formula	theory	remark	result
vertical HfSeS/PtSeS heterostructure of monolayers	r²SCAN+rVV10 with HSE06 band edges	-	barrier height for electrons going from PtSeS to HfSeS -0.128 eV
vertical GeI2/ZrS3 heterostructure of monolayers	r²SCAN+rVV10 with HSE06 band edges	-	barrier height for electrons going from ZrS3 to GeI2 1.02 eV
vertical Sb2Te3/SbI3 heterostructure of monolayers	r²SCAN+rVV10 with HSE06 band edges	-	barrier height for electrons going from SbI3 to Sb2Te3 -0.449 eV
vertical antimonene/InSe heterostructure of monolayers	r²SCAN+rVV10 with HSE06 band edges	-	barrier height for electrons going from InSe to antimonene 0.573 eV
vertical ZrS3/ZrS2 heterostructure of monolayers	r²SCAN+rVV10 with HSE06 band edges	-	barrier height for electrons going from ZrS2 to ZrS3 0.379 eV
SnS2 on SnSe	r²SCAN+rVV10 with HSE06 band edges	unreliable, as it has next to no gap	barrier height for electrons going from SnSe to SnS2 -1.079 eV
vertical MoTe2/ZrS3 heterostructure of monolayers	r²SCAN+rVV10 with HSE06 band edges	-	barrier height for electrons going from ZrS3 to MoTe2 0.856 eV
vertical WSSe/ZrSe2 heterostructure of monolayers	r²SCAN+rVV10 with HSE06 band edges	-	barrier height for electrons going from ZrSe2 to WSSe 1.54 eV
PbI2 on In2Se3-tet	r²SCAN+rVV10 with HSE06 band edges	-	barrier height for electrons going from In2Se3-tet to PbI2 -0.274 eV
vertical phosphorene/ZrSSe heterostructure of monolayers	r²SCAN+rVV10 with HSE06 band edges	-	barrier height for electrons going from ZrSSe to phosphorene 1.04 eV
SnSe2 on CdPSe3	r²SCAN+rVV10 with HSE06 band edges	-	barrier height for electrons going from CdPSe3 to SnSe2 -1.18 eV
vertical ZrSSe/HfNI heterostructure of monolayers	r²SCAN+rVV10 with HSE06 band edges	-	barrier height for electrons going from HfNI to ZrSSe -1.06 eV
vertical PtSeTe/PtSe2 heterostructure of monolayers	r²SCAN+rVV10 with HSE06 band edges	-	barrier height for electrons going from PtSe2 to PtSeTe 0.244 eV
vertical SnS2/PtSe2 heterostructure of monolayers	r²SCAN+rVV10 with HSE06 band edges	-	barrier height for electrons going from PtSe2 to SnS2 -0.816 eV
MoTeS on MoSSe	r²SCAN+rVV10 with HSE06 band edges	-	barrier height for electrons going from MoSSe to MoTeS -1.04 eV
vertical CaFI/SnSe2 heterostructure of monolayers	r²SCAN+rVV10 with HSE06 band edges	-	barrier height for electrons going from SnSe2 to CaFI 3.25 eV